1. monoclinic Cd₃O₂S [Cc, monoclinic], point defect N_O, lattice site 4a (0.41 0.26 0.64), growth environment most favourable for its incorporation: r²SCAN with HSE06 band edges (remark: further charges may be stable) formation energy (E_F = E_g/2) 2.94 eV
2. trigonal WNiP₈ [P-31c, trigonal]: HSE06 calculated fundamental gap including spin–orbit effects 0.00 eV
3. rhombohedral lithium hexafluoroniobate (LiNbF₆) [R-3, rhombohedral]: r²SCAN+SOC SOC-induced valence-band spin splitting 0.00 meV, valence-band spin-splitting constant 0.00 eV Å, conduction-band split-off energy 0.13 eV, conduction-band spin splitting 0.00 meV, conduction band spin splitting parameter α_c 0.00 eV Å
4. monoclinic LiNi₃AlO₅ [C2/m, monoclinic]: r²SCAN+U maximum local magnetic moment 1.68 μ_B, μ_0M 0.00 T, energy by which FM order is favored over the best competing order -65 meV per magnetic atom
5. tetragonal Ho₅CuS₄ [I4/m, tetragonal], (110) facet: r2SCAN vacuum work function 2.81 eV
6. NaAuGe [Imm2]: r2SCAN interband ε_2 at 0.5 eV 23, interband ε_2 at 0.75 eV 17, interband ε_2 at 1 eV 14, interband ε_2 at 1.25 eV 9.6, interband ε_2 at 1.5 eV 9.5, interband ε_2 at 2 eV 15
7. orthorhombic ScTa₂Ru₂ [Cmcm, orthorhombic]: r2SCAN electric field gradient V_zz at Sc 1.55 ×10²¹ V/m², η of the EFG at Sc 0.87, modulus of the scandium nuclear quadrupole coupling e²Qq/h 8.26 MHz, max. NQR freq. (Sc) 1.63 MHz
8. D022 vanadium trialuminide [I4/mmm, tetragonal]: r2SCAN minimum site-exchange energy of two unlike atoms 3.04 eV
9. tetragonal Sr₂AgAl₄Ge₃ [P-4m2, tetragonal]: r2SCAN number of electrons in occupied 4p states per Ge atom 3.2, centre of gravity of the occupied Ge 4p states with respect to the Fermi energy -3.80 eV
10. monoclinic K₃La₂YO₆ [C2/m, monoclinic]: HSE06 calculated E_g 5.24 eV
11. orthorhombic SrSnO₃ (010) on cubic SrTiO₃ (100): r²SCAN+rVV10 with HSE06 band edges valence-band edge of the film above that of the substrate -0.495 eV, conduction-band edge of the film above that of the substrate -0.257 eV
12. orthorhombic Zr₂TiV₆Mn₃ [Immm, orthorhombic], uniaxial [001] strain of +1%: TASK density of states N(E) averaged over approximately E_F ± 0.4 eV 0.967 states/eV per atom